Simulation summary

crystal & space group & theory & result \\
\hline
calcium nickel palladium silicide CaNiPdSi$_{2}$ & #119 & r²SCAN & mean Bader charge (Ca) 1.40 e; mean Bader charge (Ni) -0.36 e; mean Bader charge (Pd) -1.02 e; mean Bader charge (Si) -0.01 e \\
lanthanum osmium nitride LaOsN$_{3}$ & #14 & r²SCAN & mean Bader charge (La) 2.04 e; mean Bader charge (Os) 1.62 e; mean Bader charge (N) -1.22 e \\